First-principles data

DFT (r2SCAN) predicts that Ta32N3 (P2/m) has an E_f of -0.3 eV atom⁻¹.
DFT (r2SCAN) gives Ni12Yb2As7 (P-6) an E_f of -0.5 eV atom⁻¹.
DFT (PBEsol) gives ordered PbSn2S2Te0.5Se0.5 (Cm) an E_f of -0.4 eV atom⁻¹.
DFT (r2SCAN) gives In2PtSr8 (C2/m) an E_f of -0.4 eV atom⁻¹.
DFT (r2SCAN) predicts that WLaSr3N5 (Pna2_1) has an E_f of -1.2 eV atom⁻¹.
revPBE+D3 gives LuIr2 (Fd-3m) an E_f of -0.8 eV atom⁻¹.
AM05 gives SnAlNaSe4 (I-4) an E_f of -0.7 eV atom⁻¹.
DFT (r2SCAN) gives CuAg2Ge2Si3P6 (I-42m) an E_f of -0.1 eV atom⁻¹.
r2SCAN+SOC gives BaMgSeS (Pmm2) an E_f of -2.0 eV atom⁻¹.
PBEsol+D3(BJ) gives InCd2CuS4 (Cm) an E_f of -0.6 eV atom⁻¹.
MS1 predicts that RhZrLiGe (F-43m) has an E_f of -0.8 eV atom⁻¹.
r2SCAN+U gives PuBaCsO4 (I4mm) an E_f of -2.8 eV atom⁻¹.
r2SCAN+rVV10 gives Ga2P2HCl (P2_1/m) an E_f of -0.6 eV atom⁻¹.
DFT (r2SCAN) gives InLiAs2O7 (C2) an E_f of -1.6 eV atom⁻¹.
DFT (r2SCAN) gives LiSr2Co2N3 (C2/c) an E_f of -0.6 eV atom⁻¹.
r2SCAN+rVV10 predicts that C5H10N10O2 (P-1) has an E_f of 0.1 eV atom⁻¹.